Crystal	Space group	Functional	Unit-cell volume (12 atoms) [Å³]
LiTh2N3	#71	r²SCAN	174.1